First-principles data

AgCu<sub>2</sub>CoF<sub>8</sub> (P1, triclinic) was studied in r2SCAN+U+rVV10, where its bulk over shear modulus equals 2.28, its longitudinal sound speed equals 4.53 km/s, its transverse sound speed equals 2.38 km/s, its mean sound speed equals 2.67 km/s, its Debye temperature equals 349 K and its minimum lattice thermal conductivity equals 1.0 W/(m K).
Within LDA, Sr3OS2 (P-3m1) is found to have an elastic constant C13 of 44.24 GPa, an elastic constant C33 of 114.2 GPa, an elastic constant C44 of 53.73 GPa, a Poisson's ratio (Hill average) of 0.253, a longitudinal speed of sound in a polycrystal of 5.306 km/s and a transverse speed of sound in a polycrystal of 3.051 km/s.
PrZnSbO (P4/nmm, tetragonal) (300 K) was studied in r2SCAN, where its cubic forces at classical thermal displacements percent of harmonic equals 20, its four phonon percent of heat carrying phonons scattering equals 13 and its tunnelling percent of conductivity equals 3.
Within HSE06, Cs<sub>2</sub>Cu<sub>2</sub>HfTe<sub>4</sub> (C222, orthorhombic) is found to have a calculated least direct gap of 2.47 eV, a calculated band gap with spin-orbit coupling of 1.96 eV and a calculated least direct gap with spin-orbit coupling of 2.39 eV.